r2SCAN meta-GGA gives Cu5AlP (P4/mmm) a C_abs/V of a small sphere in water (400–700 nm) of 22 μm²/μm³ and a C_abs/V of a small sphere in water (700–1350 nm) of 5.5 μm²/μm³.

r2SCAN meta-GGA gives Mn₂GaC (R3m, rhombohedral) a C_abs/V of a small sphere in water (400–700 nm) of 12 μm²/μm³ and a C_abs/V of a small sphere in water (700–1350 nm) of 4.2 μm²/μm³.

r²SCAN+rVV10 gives La₄SiTe₃ (I4/mmm, tetragonal) a C_abs/V of a small sphere in water (400–700 nm) of 16 μm²/μm³ and a C_abs/V of a small sphere in water (700–1350 nm) of 14 μm²/μm³.

r2SCAN meta-GGA predicts that Lu4Ni13C4 (Cmmm) has a C_abs/V of a small sphere in water (400–700 nm) of 18 μm²/μm³ and a C_abs/V of a small sphere in water (700–1350 nm) of 5.7 μm²/μm³.

r²SCAN+rVV10 predicts that PtIrSe₄ (P2/m, monoclinic) has a C_abs/V of a small sphere in water (400–700 nm) of 13 μm²/μm³ and a C_abs/V of a small sphere in water (700–1350 nm) of 6.4 μm²/μm³.

r2SCAN meta-GGA predicts that Sc₃Cu₂Au (P4/mmm, tetragonal) has a C_abs/V of a small sphere in water (400–700 nm) of 27 μm²/μm³ and a C_abs/V of a small sphere in water (700–1350 nm) of 8.4 μm²/μm³.

r2SCAN meta-GGA predicts that La₂AuSi (P2₁/m, monoclinic) has a C_abs/V of a small sphere in water (400–700 nm) of 19 μm²/μm³ and a C_abs/V of a small sphere in water (700–1350 nm) of 5.8 μm²/μm³.

r2SCAN meta-GGA predicts that Mg₄Zr (I4/mmm, tetragonal) has a C_abs/V of a small sphere in water (400–700 nm) of 9.8 μm²/μm³ and a C_abs/V of a small sphere in water (700–1350 nm) of 3.1 μm²/μm³.

r2SCAN meta-GGA predicts that SrAg₄Al₉ (I4/mcm, tetragonal) has a C_abs/V of a small sphere in water (400–700 nm) of 11 μm²/μm³ and a C_abs/V of a small sphere in water (700–1350 nm) of 2.8 μm²/μm³.

r2SCAN meta-GGA gives Au₅In (Cmmm, orthorhombic) a C_abs/V of a small sphere in water (400–700 nm) of 26 μm²/μm³ and a C_abs/V of a small sphere in water (700–1350 nm) of 1.7 μm²/μm³.

r2SCAN meta-GGA predicts that NbNi₆Te₂ (I4mm, tetragonal) has a C_abs/V of a small sphere in water (400–700 nm) of 13 μm²/μm³ and a C_abs/V of a small sphere in water (700–1350 nm) of 4.2 μm²/μm³.

r2SCAN meta-GGA predicts that ZrCo6Ge6 (Immm) has a C_abs/V of a small sphere in water (400–700 nm) of 12 μm²/μm³ and a C_abs/V of a small sphere in water (700–1350 nm) of 5.7 μm²/μm³.